YCd4PO4 (P4/mmm) by DFT-r2SCAN -> unit cell volume 164.3 Å³, number of formula units Z 1
antiperovskite Ca3SnO by DFT-r2SCAN -> volume of the unit cell (Z = 1) 112.4 Å³
SrMg2P2 (P-3m1) by DFT-HSE06 -> unit cell volume 115.6 Å³, number of atoms in the cell 5, volume per atom 23.13 Å³
Fe2CoPt3Ni2 (Pmm2) by DFT-PBE -> unit cell volume (8 atoms) 105.0 Å³
CaLa2CSn (Cmmm) by PET-OMAD-S (machine-learned potential) -> unit-cell volume (Z = 2) 264.4 Å³
Ag2MgSiSe4 (I-4) by r2SCAN+rVV10 -> conventional cell volume (Z = 2) 396.0 Å³
Zr2RuO6 (I4/mmm) by DFT-r2SCAN -> unit cell volume 180.4 Å³, number of formula units Z 2, volume per atom 10.02 Å³
V8GaC4 (C2/m) by DFT-r2SCAN -> cell volume V (26 atoms) 289.4 Å³